r2SCAN meta-GGA predicts that TiNiAl [Amm2, No. 38] has a calculated band gap Eg of 0.00 eV.
HSE06+D3(BJ) predicts that C5H8F4N2O [C2/c, No. 15] ((001)-plane biaxial strain: +1.5%) (remark: doubtful) has an average electron effective mass of 2.28 m_e.
r2SCAN meta-GGA predicts that Y4MgRu3 [P4/mmm] has an unscreened plasma energy of the conduction electrons of 4.02 eV, a lowest of the three principal unscreened plasma energies of 3.67 eV, a lowest bulk plasmon energy of 11.23 eV, a plasmonic quality factor −ε1/ε2 at 633 nm of 0.14, an absorptance averaged over the solar spectrum in the opaque limit of 43 % and a visible light transmission (VLT) through a 10 nm film of 32 %.
r2SCAN meta-GGA predicts that K6CdF8 [Fm-3m, No. 225] has a calculated direct band gap of 5.55 eV.